First-principles data

cubic AgCuAl6 (Fm-3m) | LDA | cell volume V: 485.1 Å³ | number of atoms in the cell: 32
trigonal Ga3Al3P2Bi4 (P3m1) | PET-MAD-S 1.6 (machine-learned potential) | cell volume V: 336.2 Å³ | number of atoms in the cell: 12 | volume per atom: 28.02 Å³
MgCoGa2 (P-421m) | PBE | cell volume V: 274.7 Å³ | number of formula units Z: 4 | volume per atom: 17.17 Å³
monoclinic MoSnSe4 (P2/m) | rev-vdW-DF2 | cell volume V (Z = 1): 141.0 Å³
trigonal thorium dichloride (P-3m1) | r2SCAN+rVV10 | cell volume V (Z = 1): 77.49 Å³ | volume per atom: 25.83 Å³
rhombohedral scandium(III) selenide (R-3) | r2SCAN+D3(BJ) | cell volume V (hexagonal axes): 724.4 Å³ | number of formula units Z: 6 | volume per atom: 24.15 Å³
trigonal Ta2HfMoP4 (P3m1) | HSE06 | cell volume V: 126.1 Å³ | number of atoms in the cell: 8
Zr5Si4 (R-3m) | PBEsol | cell volume V (hexagonal axes, 27 atoms): 530.0 Å³
tetragonal Rb2KMnF7 (P4/mbm) | PBE+U | cell volume V: 395.3 Å³ | number of atoms in the cell: 22 | volume per atom: 17.97 Å³
orthorhombic Er211 (Pnma) | revPBE+D3 | cell volume V (Z = 4): 482.0 Å³ | volume per atom: 13.39 Å³
SrZn2O3 (Immm) | r²SCAN | cell volume V: 147.7 Å³ | number of atoms in the cell: 12
monoclinic PbGaF5 (C2/c) | r²SCAN (remark: doubtful: it relaxed to a cell whose proportions differ from the given one's by over 8%) | cell volume V (Z = 4): 423.5 Å³ | volume per atom: 15.13 Å³
rhombohedral Tl2BaSe2 (R-3m) | HSE06+D3 | cell volume V (hexagonal axes): 482.0 Å³ | number of formula units Z: 3
Nb2Au (P4/nmm) | MS-PBEl | cell volume V: 105.4 Å³ | number of atoms in the cell: 6
tetragonal Zr2NbAu (P4/mmm) | r2SCAN+SOC | cell volume V (Z = 1): 79.58 Å³
Sm2CoGa8 (P4/mmm) | r²SCAN | cell volume V (Z = 1): 201.4 Å³ | volume per atom: 18.31 Å³